First-principles data

crystal, method, remark, work of separation (WoS) [J/m^2]
hexagonal NiSb(10-10) grown on orthorhombic NdBO3(100), r²SCAN+rVV10, this method failed a lab check: work of separation, 0.60